Computed values

Task: estimate the r2SCAN meta-GGA result for Be4ZnTe5 (space group I-4m2).
Answer: unit cell volume 476.6 Å³ and number of formula units Z 2

Q: What does GGA-PBE give for RuNiSi2 (space group P21)?
A: The unit cell volume is 98.82 Å³ and the number of atoms in the cell is 8.